Computed values

r²SCAN run on Zr-Fe-Ir compound Zr2FeIr (P4/mmm) finished: energy above hull = 84 meV/atom, cohesive energy = 6.32 eV/atom, states at Fermi level = 0.63 per eV per atom, unenhanced Sommerfeld coefficient = 5.88 mJ/(mol K²), density = 10.38 g/cm³, formation energy with spin-orbit coupling = -0.523 eV/atom
r²SCAN run on Ba2Pd4ZnIn3 (P-4m2) finished: energy above hull = 50 meV/atom, cohesive energy = 3.55 eV/atom, states at Fermi level = 0.54 per eV per atom, unenhanced Sommerfeld coefficient = 12.8 mJ/(mol K²), density = 7.69 g/cm³
r²SCAN run on Ir-Ga-Al compound IrGaAl (Pnma) finished: energy above hull = 38 meV/atom, cohesive energy = 5.19 eV/atom, states at Fermi level = 0.16 per eV per atom, unenhanced Sommerfeld coefficient = 1.14 mJ/(mol K²), density = 10.79 g/cm³, formation energy with spin-orbit coupling = -0.651 eV/atom
r²SCAN run on La3Fe (Cmcm) finished: energy above hull = 159 meV/atom, cohesive energy = 3.96 eV/atom, states at Fermi level = 0.93 per eV per atom, unenhanced Sommerfeld coefficient = 8.80 mJ/(mol K²), density = 6.24 g/cm³